DFT results

[PBE] rhombohedral KNaBr2 (space group R-3m, #166): magnetization M = 0.0 μB per atom